DFT results

r2SCAN+U, at 300 K with vibrations predicts that rhombohedral TiRh2MgO6 (R3) has a vibrationally corrected r²SCAN+U equilibrium volume at room temperature of 10.47 Å³/atom.